Laboratory data

| formula | cell volume [Å³], experimental |
|---|---|
| UAl2 (MgCu2 type, Fd-3m, Z = 8) | 468.4 |
| LaHg (CsCl type, Pm-3m, 2 atoms per cell) | 57.69 |